## ScInAlN3 in P3m1, +3% uniaxial strain along [0001]
DFT-PBEsol results
lowest zone-centre optic mode frequency (negative when imaginary): 117.7 1/cm

## Ba7SrTi8O24 in R3m
r2SCAN+rVV10 results
enthalpy of formation: -3.49 eV per atom

## pyrochlore Ge₂Lu₂O₇ in #227
DFT-PBEsol results
computed minimum vertical gap between the valence and conduction bands: 3.64 eV

## BBe₂CuS₄ in #82, temperature: 300, bands: hse06, carriers: holes, doping: 19
perturbation theory (r2SCAN) results
ε_∞ (AMSET input): 6.1

## Al₄Ge₄LuSr in #10, +2.4% (001) biaxial strain, out-of-plane dimension fixed
PET-MAD-S 1.6 (machine-learned potential) results
E_strained − E_unstrained: 11.57 meV per atom
mean biaxial stress (tension positive): 3.428 GPa

## Cs2SeBr6 in Fm-3m, (111) surface, 6.2 Å film
PET-MAD-S 1.6 (machine-learned potential) results
surface energy σ: 0.09 J/m2

## half-Heusler TiNiGe in F-43m
DFT-r2SCAN results
directional harmonic mean hole mass ⟨1/m_h*⟩⁻¹: 0.803 m₀

## wurtzite AlN, +2.4% (0001) biaxial strain, out-of-plane dimension fixed
DFT-HSE06 results
computed energy band gap: 4.92 eV
observed: unstrained AlN (adamantine, P63mc): band gap 6.2 eV (300 K)

## matlockite-type BrFPb
DFT-HSE06 results
computed minimum direct band gap: 3.545 eV

## CrCuF₆ in #17
r2SCAN+U results
enthalpy of formation: -2.35 eV per atom

## Cu₂FeS₄Sn in #42, shear strain of +2.25% between the [010] and [100] directions
DFT-r2SCAN results
largest local magnetic moment (spin contribution): 3.103 μB

## Na5CaSnSb in R3m
r2SCAN+rVV10 results
magnetization M: 0.00 μB/atom

## Bi₂CdO₄ in #12
r2SCAN+D4 results
ρ: 8.57 g/cm^3
decomposition energy (negative if stable): 17 meV per atom

## rock-salt CaSe in Fm-3m, at 2 GPa
GW (G0W0 from PBE) results
computed energy band gap: 3.47 eV
observed: CaSe (NaCl type, Fm-3m) at ambient pressure: band gap 3.85 eV (single crystal, 2 K, indirect, X conduction band to Γ valence band)

## Sr2CrRuO6 in Cmc21, double counting: following, kelvin: 600
PBEsol+DMFT at 600 K, paramagnetic results
DMFT bandgap E_g in the PM phase: 0.8 eV
maximum persistent local moment μ_loc (one Cartesian component, paramagnetic DMFT): 2.7 μB
highest DMFT-calculated instantaneous local moment along the quantization axis: 2.97 μB

## BiTeY in #129
DFT-r2SCAN results
fraction of incident solar radiation absorbed by a flat surface: 48 %
localized surface plasmon resonance quality factor −ε_1/ε_2 at 633 nm: 0.00
reflectivity at 633 nm: 33 %
T_vis (daylight, 10 nm thick film): 49 %